{"formula": "orthorhombic CaIrO3 (calcium iridate)", "sg": "No. 63", "case": "(011) surface plane, terminated by 2 O, with O beneath", "xc": "r2SCAN", "surface relaxation Δz of the outer O atoms (relative to the slab center, outward positive) [Å]": -0.06}
{"formula": "La2AgSn2", "sg": "C2/m", "case": "(001) surface, ending in Sn over Ag", "xc": "r2SCAN", "surface relaxation Δz of the outer Sn atoms (relative to the slab center, outward positive) [Å]": -0.27}
{"formula": "monoclinic Na3SbO4 (sodium orthoantimonate)", "sg": "No. 13", "case": "(011) surface plane, O-terminated, with 2 Na beneath", "xc": "r2SCAN", "surface relaxation Δz of the outer O atoms (relative to the slab center, outward positive) [Å]": -0.10}
{"formula": "triclinic CuSeO4·5H2O", "sg": "No. 2", "case": "(01-1) surface plane, terminated by O (out of O2H), with H, OH, OH (out of O2H) and OH beneath", "xc": "r2SCAN+rVV10", "surface relaxation Δz of the outer O atoms (relative to the slab center, outward positive) [Å]": -0.13}